TbRu2Ge2 (terbium ruthenium germanide) in I4/mmm, no. 139 / r2SCAN / perceptual lightness L*: 73 / a* (CIELAB colour): 1 / b*: 4 / CIELAB chroma C*: 4
Ba-Pd-Cu-Sn compound BaPdCuSn2 in P4/nmm, no. 129 / r2SCAN / perceptual lightness L*: 81 / a* (CIELAB colour): -2 / b*: 29 / CIELAB chroma C*: 29
PtIr5S8 (platinum iridium sulfide) in F-43m, no. 216 / r2SCAN / perceptual lightness L*: 69 / a* (CIELAB colour): -2 / b*: -2 / CIELAB chroma C*: 3
Ta-Ru compound Ta3Ru in Immm, no. 71 / r2SCAN / perceptual lightness L*: 82 / a* (CIELAB colour): 0.00 / b*: 0.00 / CIELAB chroma C*: 1